Ba1 Ga2 Rh3 (P6/mmm)
functional: r2SCAN meta-GGA
bulk modulus B: 126 GPa

Ag2 In3 (P-3m1), (11-20)-oriented surface
functional: r2SCAN meta-GGA
specific surface energy: 0.52 J m-2

Fe1 Mg1 Pt6 (P4/mmm)
functional: r2SCAN meta-GGA
elastic tensor component C11: 308 GPa
elastic tensor component C12: 181 GPa
elastic tensor component C13: 184 GPa
elastic tensor component C33: 314 GPa
elastic tensor component C44: 115 GPa
elastic tensor component C66: 112 GPa

Cu8 Si1 (Cmcm)
functional: r2SCAN+rVV10
cell volume per atom: 11.4 Å^3/atom